DFT results

Calculations on CdHgS2 (P3m1, no. 156) with r2SCAN+rVV10 yield a net magnetic moment of 0.00 μB per formula unit.
Calculations on TiGaO3 (R3c) with HSE06 (remark: another spin order may be lower) yield a net magnetic moment of 1.0 μB per formula unit.
With r2SCAN+U, we obtain for Ra3MnSn2O9 (P-3m1) a total spin moment of 0.00 μB/formula unit.
Calculations on BaNa2GeO4 (I-42m, no. 121) with r2SCAN yield a net moment per formula unit of 0.00 μB.
Calculations on Bi2PtFeZr2 (I-42d, no. 122) with r2SCAN yield a magnetic moment of 0.00 μB/formula unit.
Calculations on CuTe2 (Pa-3, no. 205) with r2SCAN yield a total magnetic moment of 0.00 μB per formula unit.
With PBEsol, we obtain for UAgSi (P63/mmc) (remark: another spin order may be lower) a magnetic moment per formula unit of 2.32 μB.
With r2SCANh, we obtain for BeZnP4 (P212121) a magnetic moment of 0.00 μB/formula unit.
With r2SCAN+rVV10, we obtain for FeTi4 (I4/m, no. 87) a total magnetic moment per formula unit of 0.63 μB.
With r2SCAN, we obtain for Zr2Sc4Si3B3Se3 (P-62m, no. 189) a net magnetic moment of 0.00 μB/formula unit.
With LDA, we obtain for FePt2Co (P4/mmm, no. 123) a M_tot per f.u. of 5.43 Bohr magnetons.
Calculations on Pd10VNb (C2/m, no. 12) with PBEsol (remark: another spin order may be lower) yield a net moment of 0.97 μB/formula unit.
Calculations on Be4AgCu (F-43m, no. 216) with r2SCAN yield a magnetic moment per formula unit of 0.00 μB.
With r2SCAN+rVV10, we obtain for UIClF (R3m, no. 160) a total magnetic moment of 0.00 μB per formula unit.
Calculations on PCl4 (P-42_1m, no. 113) with r2SCAN+D4 yield a total spin moment per formula unit of 0.00 μB.
Calculations on ReV5Si2 (P-4b2, no. 117) with r2SCAN yield a magnetic moment of 0.00 μB/formula unit.
Calculations on LiAlS2 (R-3m) with HSE06 yield a net magnetic moment of 0.00 μB per formula unit.
With r2SCAN, we obtain for TiTa3C (Amm2) a total spin moment per formula unit of 0.00 μB.
With r2SCAN, we obtain for TcNbLiN3 (P6_3mc, no. 186) a magnetic moment of 0.00 μB/formula unit.
With r2SCAN, we obtain for Al6PdLu17O36 (P1, no. 1) (remark: the magnetic order is undecided) a total magnetic moment per formula unit of 1.00 μB.
With PBEsol, we obtain for Al2Y (P6_3/mmc, no. 194) a total magnetic moment of 0.00 μB/formula unit.
With r2SCAN+U, we obtain for U3ScO10 (P-1, no. 2) a total spin moment per formula unit of 0.00 μB.
With r2SCAN, we obtain for CoIr2Se4 (Fd-3m) a net magnetic moment of 0.00 μB per formula unit.
With r2SCAN, we obtain for B2 ZnAg a total magnetic moment per formula unit of 0.00 μB.